We ran r²SCAN with HSE06 band edges on a Cr atom occupying a Ga lattice site in La$_{3}$GaO$_{6}$ (lanthanum gallium oxide) in Cmc2$_{1}$ (at the defect's most favorable μ limit) and found that its E$_{form}$ (E$_{F}$ at midgap) is 0.61 eV. When Rh2NbGa in P4/mmm is calculated with DFT-r2SCAN, the bulk modulus B is 230 GPa. When Ge1 In1 O6 W1 in P4$_{2}$nm is calculated with r²SCAN+U shifted to the HSE06 gap, the n$_{⊥c}$ (λ = 589 nm) is 2.32 and the index of refraction along c at a wavelength of 589 nm is 2.44. When intermetallic ScHfZr$_{3}$ in Cm (+1.6% (001) biaxial strain) is calculated with DFT-PBEsol, the softest optical mode frequency at q = 0 (negative if unstable) is 90.76 1/cm. We ran Boltzmann equation in r²SCAN on B6 Bi5 Cs4 Sb6 in F23 (temperature: 300) and found that its mean fractional phonon linewidth ⟨Γ/ω⟩ at room temperature from r²SCAN is 3.9 %. When LaMgFeSnO6 in Pc is calculated with r²SCAN+U, the Sn 5s orbital occupancy per atom is 0.6, the mean energy of the filled tin 5s states measured from the valence band edge is -6.65 eV, the Sn 5p orbital occupancy per atom is 0.9, the mean energy of the filled tin 5p states measured from the valence band edge is -3.95 eV, the O 2p orbital occupancy per atom is 5.1 and the mean energy of the filled oxygen 2p states measured from the valence band edge is -2.24 eV. We ran r²SCAN+U+rVV10 on Br4 Cs2 I2 V1 in I4/mmm and found that its net magnetization is 0.11 μB per atom. When Pd$_{2}$SnO$_{6}$ (palladium tin oxide) in C2/m is calculated with r²SCAN+rVV10, the closest Pd–O contact distance is 2.00 Å and the closest Sn–O contact distance is 2.07 Å.